DFT results

| Compound | Space group | Case | experiment | Theory | Remark | Result |
|---|---|---|---|---|---|---|
| NaN2HO6 | C2/c | - | - | r²SCAN | - | electron density-of-states effective mass 20 m₀; N$_{C}$ (300 K) 2.3e+21 cm^-3; spacing of the two lowest CBs 0.00 eV; hole mass 17 m₀; m$_{dh}$* 13 m₀; valence-band effective DOS at 300 K 1.1e+21 cm^-3 |
| Mg$_{3}$Al$_{14}$O$_{24}$ | No. 8 | Ni substitutional on Mg, crystallographic site 2a located at 0.17, 0, 0.42 | - | r²SCAN with HSE06 band edges | further charges may be stable | emission FWHM at 300 K for electron capture in charge state +1 0.75 eV |
| CuC6O4N8H4 | P-1 | - | - | r²SCAN+rVV10 | - | bulk-to-shear modulus ratio 2.19; longitudinal sound velocity 4.45 km/s; v$_{t}$ 2.37 km/s; average elastic wave velocity v$_{m}$ 2.65 km/s; Debye characteristic temperature 358 K; minimum lattice contribution to the thermal conductivity 1.1 W/(m·K) |
| hexagonal MoS$_{2}$(0001) with a tetragonal PbTiO$_{3}$(100) overlayer | - | - | - | r²SCAN+rVV10 | - | work of separation 0.514 J m-2; shortest distance across the interface 2.84 angstrom; interface dipole potential step ΔV 0.198 eV |
| AgSnO5P | No. 15 | - | - | r²SCAN | - | electron effective mass 0.41 m₀ |
| zinc orthostannate | No. 65 | for T = 300 K | - | r²SCAN | - | cutoff frequency for 50% of the phonon heat transport 69 cm⁻¹; cutoff frequency for 90% of the phonon heat transport 203 cm⁻¹ |
| Ca$_{2}$Cu$_{5}$Zn$_{5}$ | No. 47 | - | - | r²SCAN | - | average Bader volume per Ca atom 13.6 Å3; average Bader volume per Cu atom 15.8 Å3; average Bader volume per Zn atom 16.7 Å3 |
| CaLaIrZn | No. 38 | - | - | HSE | - | transverse wave speed c$_{T}$ in a polycrystalline solid 1.859 km/s; θ$_{D}$ from elastic constants 211.9 K |
| Cs$_{2}$KRbSe$_{2}$ | No. 115 | - | - | GGA-PBEsol | - | ε(0) 6.8 |
| Mn$_{8}$Sn$_{5}$ | No. 62 | - | - | r²SCAN | - | bulk modulus 64 GPa |
| Sr$_{2}$Pd$_{6}$BAs | No. 166 | - | - | r²SCAN | metallic, and in good metals electrons carry most of the heat | bulk-to-shear modulus ratio 3.19; longitudinal sound velocity 4.30 km/s; v$_{t}$ 2.02 km/s; average elastic wave velocity v$_{m}$ 2.27 km/s; Debye characteristic temperature 256 K; minimum lattice contribution to the thermal conductivity 0.66 W/(m·K) |
| melt-quenched amorphous NbO (atomic ratio Nb:O = 28.6:71.4) | - | Bi substitutional on Nb | - | HSE | this method missed its lab check; a learned potential made the glass; only 2 of 6 sites gave a value | σ of the vertical level E − E$_{V}$ over sites, q = -3 → -2 0.08 eV |
| Cu2CdSnTe2S2 | Fmm2 | - | - | r²SCAN+rVV10 | - | bulk modulus 61 GPa |
| Gd3Al5O12 | Ia-3d | interstitial Mg | - | r²SCAN | - | insertion voltage for a single Mg atom -2.51 V; ΔV on adding one Mg atom 15.9 Å3; ΔM$_{tot}$ of the cell on adding one Mg atom 2 Bohr magnetons |
| Fe3Co | Cmmm | - | Fe3Co (phase not stated): saturation magnetisation 2.504 T (298 K) | r²SCAN | - | saturation magnetic polarisation J$_{s}$ 2.48 T; spin polarisation at the Fermi level -33 % |
| CsNb6W3Si18N36 | P-6m2 | - | - | r²SCAN | - | volumetric mass density 4.28 g/cm3; signed distance to the hull of all other phases (positive above) 57 meV per atom; atomization energy per atom 6.14 eV atom⁻¹; density of states at the Fermi energy 0.11 per eV per atom |
| Sr2V2O7 | C2/m | - | - | GGA-PBEsol | - | softest optical mode frequency at q = 0 (negative if unstable) 64.82 cm⁻¹; average electronic part of the relative permittivity 3.533; mean κ$_{lat}$ (T = 300 K) 2.559 W/(m·K); isotropic average of the lattice thermal conductivity tensor at 300 K in the absence of isotopic disorder 2.562 W/(m·K); directionally averaged long-wavelength refractive index 1.880 |
| MgSnAsP | No. 160 | - | - | r²SCAN | - | enthalpy of formation -0.23 eV atom⁻¹ |
| melt-quenched amorphous Hf-Al-O-N (cation ratio Hf:Al = 77:23, N/(N+O) = 0.21) | - | - | - | r²SCAN with HSE06's shift | a learned potential made the glass | computed Tauc band gap 4.12 eV; refractive index (633 nm) 2.183 |
| Ca$_{2}$TaWN$_{5}$ | No. 36 | - | - | r²SCAN | - | bulk-to-shear modulus ratio 1.30; longitudinal sound velocity 4.22 km/s; v$_{t}$ 2.60 km/s; average elastic wave velocity v$_{m}$ 2.87 km/s; Debye characteristic temperature 360 K; minimum lattice contribution to the thermal conductivity 0.93 W/(m·K) |
| Y$_{2}$Ni$_{2}$Ag | No. 65 | - | - | r²SCAN | - | average Bader volume per Y atom 16.0 Å3; average Bader volume per Ni atom 18.5 Å3; average Bader volume per Ag atom 28.6 Å3 |
| TlAlO$_{3}$ | No. 62 | temperature: 300, bands: hse06, carriers: electrons, doping: 19 | - | derived from HSE06 and from r²SCAN's bands fitted to HSE06's (with spin-orbit coupling) | - | computed E$_{g}$ (with SOC) 2.06 eV |
| MgHgSn$_{2}$O$_{6}$ | No. 146 | - | - | HSE | - | electron effective mass 0.25 m₀ |
| MoSbBi | No. 139 | pressure: 2 GPa | - | LDA | doubtful | N(E) within ~0.2 eV of E$_{F}$ 0.550 states/eV per atom |